First-principles data

r2SCAN+rVV10 run on RbAgCrTe₃ (space group P2₁/m, No. 11) finished: formation energy from the elements = -0.55 eV per atom
r2SCAN+U run on Li₂Fe₂O(PO₄)₂F (space group P1, No. 1) finished: effective mass of holes at 9° to the b-axis = 7.0 m_0, hole mass 23° off the bc-plane normal = 8.1 m_0, hole mass mh at 8 degrees from [10−1] = 16 m_0
r²SCAN run on BaSn (space group I4₁/amd, No. 141) finished: bare intraband plasma frequency ħω_p = 2.20 eV, smallest eigenvalue of the unscreened plasma frequency tensor = 0.65 eV, lowest-energy plasmon = 10.12 eV, solar absorptance of an opaque sample = 58 %, luminous transmittance of a 10 nm thick film = 31 %, hyperbolic bandwidth = 0.06 eV
HSE06 run on amorphous Hf₁₆.₆₇Si₁₆.₆₇O₆₆.₆₇, La substituting for Hf (LaHf), mean over sites (remark: this method missed its lab check; a learned potential made the glass) finished: unrelaxed charge transition level from E_VBM, 0 → -1 in the 0 geometry = 3.53 eV, Ec − E_vert(0→-1) = 2.44 eV
HSE06 run on CaZrGeO5 (space group P-1), N on O's site, site 2i at 0.31 0.89 0.63 (remark: further charges may be stable) finished: ε(3+/2+) − Ev = 1.54 eV, Ec − ε(3+/2+) = 4.12 eV, ε(2+/1+) − Ev = 1.99 eV, Ec − ε(2+/1+) = 3.67 eV, ε(1+/0) − Ev = 2.24 eV, Ec − ε(1+/0) = 3.42 eV
r²SCAN run on YAuPb (space group F-43m) finished: interband contribution to ε2 at 3 eV = 13, interband contribution to ε2 at 5 eV = 6.9
r²SCAN run on KCd₄V₃O₁₂ (space group Cc, No. 9) finished: average QTAIM atomic volume of K = 19.0 Å3, average QTAIM atomic volume of Cd = 14.9 Å3, average QTAIM atomic volume of V = 7.5 Å3, average QTAIM atomic volume of O = 14.9 Å3
HSE06 with spin–orbit coupling run on Ag3Ga(PO4)2 (space group C2/m), electrons finished: highest power factor normalised by the relaxation time at 300 K = 3.0 ×10¹⁰ W/(m K² s), highest power factor normalised by the relaxation time at 600 K = 8.1 ×10¹⁰ W/(m K² s), highest power factor normalised by the relaxation time at 900 K = 14 ×10¹⁰ W/(m K² s)